Formula; Space group; Case; Functional; Remark; Result
TlU2Se6; Immm; -; r²SCAN+rVV10; -; net spin moment 0.00 Bohr magnetons per atom
Pt2Si(100) [I4/mmm]/InF3(01-12) [R-3c]; -; -; r²SCAN+rVV10; -; "shortest interatomic distance across the interface 1.74 angstrom; interface dipole barrier -0.264 eV"
SrSc2Se4; Cmcm; -; r²SCAN+rVV10; -; B_0 65 GPa
H3NaO6Se2; P21/c, #14; -; DFT-r2SCAN; -; volume 11.9 Å^3/atom
NaSrCuF6; P312; -; DFT-r2SCAN; -; "convex hull distance ΔE_hull 4 meV atom⁻¹; crystal binding energy relative to isolated atoms 4.18 eV atom⁻¹; density 3.69 g/cc"
As2O4Zn; P21/c, #14; F_O defect, Wyck. 4e, frac. coords [0.5, 0.24, 0.69]; r²SCAN+rVV10 with HSE06 band edges; -; PL FWHM (300 K, hole capture, initial charge 0) 0.69 eV
BaO8PdS2; C2/m, #12; -; r²SCAN+SOC; "The undoped crystal's own electrons and holes change the coefficient by 10 μV/K or more up to 10¹⁸ per cm³ at 900 K, and the second set's often at heavier doping and lower temperature too. Those values hang on the gap, and on giving electrons and holes the same relaxation time. r2SCAN usually makes a gap too narrow. HSE06 gives these bands a gap of 3.32 eV; The holes are so heavy that they may hop rather than move in bands, which the calculation assumes"; "Seebeck coefficient α (undoped, direction of maximum σ, T = 900 K) -502 uV/K; thermopower S at 900 K (undoped, direction of second-highest electrical conductivity) 210 uV/K; undoped Seebeck coefficient along the third-best conducting direction at 900 K 508 uV/K"
La3InB; Pm-3m; -; DFT-r2SCAN; -; "ω_p 3.32 eV; Fermi-surface rms average of v_F 3.61 ×10⁵ m/s; figure of merit ρ_0λ 17.1 ×10⁻¹⁶ Ω m²"
Ca2Co4B4ON; Cmmm; +1.2% uniaxial strain along [100]; CHGNet 0.3.0 (machine-learned potential); -; lowest optical phonon frequency at Γ (imaginary shown as negative) -140.5 cm^-1
TaFeCoAl; F-43m; -; DFT-r2SCAN; -; electronic DOS at the Fermi energy 0.26 per eV per atom
(101)-oriented ordered In0.75Al0.25Sb surface; I-42m, #121; outermost layer In, subsurface Sb, from the bulk band edges; r²SCAN+rVV10; -; surface ionization energy 4.82 eV
ordered Hg0.8Cd0.2Te; P3m1, #156; -; r²SCAN+rVV10; -; DOS at the Fermi level (SOC included) 0.00 per eV per atom